DFT results

Al4TiO8 (C2/m, no. 12), F_O defect, 4i site at (0.17, 0, 0.23), under the growth conditions most favorable for the defect
functional: r2SCAN with HSE06 band edges
remark: further charges may be stable; Its formation energy is below zero at every Fermi level, so either the crystal takes up this defect in bulk, or a competing phase that would limit it isn't listed
defect formation energy ΔHD,q (q = +1, EF = EV): -3.69 eV
defect formation energy ΔHD,q (q = 0, EF = EV): -0.44 eV

SrAg2S2 (P-3m1, no. 164)
functional: LDA
harmonic average of the effective mass of holes over crystal directions: 0.291 m0